DFT results

Within r²SCAN, NiNbGe (space group Pnma) (remark: metallic, and in good metals electrons carry most of the heat) is found to have a bulk over shear modulus of 2.61, a longitudinal sound speed of 5.93 km/s, a transverse sound speed of 2.99 km/s, a mean sound speed of 3.35 km/s, a Debye temperature of 412 K and a minimum lattice thermal conductivity of 1.1 W/(m K).